Simulation summary

With r²SCAN, we obtain for Bi3 Pd13 (space group Amm2) a Pd–Bi nearest-neighbor distance of 2.69 Å and a NN Pd–Pd separation of 2.75 Å.
Calculations on Mn3 Pa1 Se6 (space group R3) with r²SCAN yield a Mn–Se nearest-neighbor distance of 2.61 Å and a Pa–Se nearest-neighbor distance of 2.78 Å.